First-principles data

formula; space group; method; electrons outside the atoms per formula unit
orthorhombic Ca₆Ga₂Sb; Immm; r²SCAN; 0.49
cubic Y₄NiAl; F-43m; r²SCAN; 0.31
orthorhombic Cs₃AuBr; Ama2; r2SCAN+rVV10; 0.05
La6Al2N; Fm-3m; r²SCAN; 0.14